First-principles data

Compound, Space group, Functional, Remark, Result
GaAlP2, P-4m2, GFN1-xTB (tight binding), -, volume of the unit cell (4 atoms) 87.65 Å³
Ca2BiPO6, Cmc21, DFT-PBEsol, -, cell volume 557.7 Å³; number of atoms in the cell 40
IrBiLaO6, P3, DFT-r2SCAN, -, conventional cell volume 118.5 Å³; number of atoms in the cell 9
C26H10N4, P-1, rVV10, doubtful: two programs disagree under rVV10, cell volume V 431.0 Å³; number of atoms in the cell 40
ReTi6N4, I4/mmm, DFT-PBEsol, -, conventional cell volume 242.4 Å³; number of formula units Z 2; volume per atom 11.02 Å³
NbScSi, P4/nmm, DFT-r2SCAN, -, volume of the conventional unit cell (6 atoms) 111.5 Å³
CuNbO3, R-3, DFT-HSE06, -, "volume of the conventional unit cell (hexagonal axes, 30 atoms) 353.9 Å³; volume per atom 11.80 Å³"
Al3Au4ScLa2, P-4m2, DFT-r2SCAN, -, volume of the conventional unit cell (10 atoms) 217.1 Å³
wurtzite CdTe, P63mc, PBE+D3(BJ), -, unit cell volume (4 atoms) 139.7 Å³
TiY3N4, Pm-3m, DFT-PBE, -, conventional cell volume 107.8 Å³; number of atoms in the cell 8; volume per atom 13.48 Å³
In2SrN2, P63/mmc, r2SCAN+D3(BJ)+SOC, -, volume of the unit cell (10 atoms) 173.4 Å³
Ta2ScLaO8, Cm, SevenNet-0 (machine-learned potential), -, unit cell volume (24 atoms) 333.2 Å³
CoTa8, I4/mmm, EAM (force field), -, unit-cell volume (Z = 2) 311.2 Å³
La8Co2S, C2/m, DFT-r2SCAN, -, cell volume V (Z = 2) 680.2 Å³; volume per atom 30.92 Å³
Rb2LiRhF6, Fm-3m, B1WC, -, unit cell volume 546.1 Å³; number of atoms in the cell 40; volume per atom 13.65 Å³
YBaGe2, P4/mmm, DFT-r2SCAN, -, conventional cell volume (Z = 2) 232.5 Å³; volume per atom 29.06 Å³
NbAsP, C2/m, DFT-PBE, -, unit cell volume (Z = 4) 207.7 Å³; volume per atom 17.31 Å³
V6GeAl, Pm-3, DFT-PBEsol, -, cell volume V (Z = 1) 106.5 Å³
Zn4Ni3Li2, P-3m1, DFT-r2SCAN, -, cell volume V 106.6 Å³; number of atoms in the cell 9
CrReB2, Amm2, r2SCAN+rVV10, -, unit cell volume 72.54 Å³; number of atoms in the cell 8; volume per atom 9.068 Å³
Li2GeWO6, R3, DFT-r2SCAN, -, cell volume V (hexagonal axes) 307.5 Å³; number of atoms in the cell 30
PtCu, Pmma, DFT-HSE06, -, volume of the unit cell (4 atoms) 54.36 Å³
InSbTe2, Cm, DFT-HSE06, -, cell volume (Z = 2) 269.5 Å³; volume per atom 33.69 Å³
K3YSc2Se6, C2/m, r2SCAN+rVV10, -, volume of the conventional unit cell (Z = 2) 639.6 Å³